Calculated properties

| formula | symmetry | case | functional | mean atomic volume [A^3/atom] |
|---|---|---|---|---|
| Ca2Cu2Au | C2/m, no. 12 | - | DFT (r2SCAN) | 22 |
| Pt6GeSi2 | Fmmm, no. 69 | (001) plane strained biaxially by +1.6% | DFT (PBEsol) | 16 |
| SmThGe2 | Cmcm, no. 63 | - | DFT (PBEsol) | 25 |
| Ag2CdSnTe4 | I-42m, no. 121 | - | HSEsol | 33 |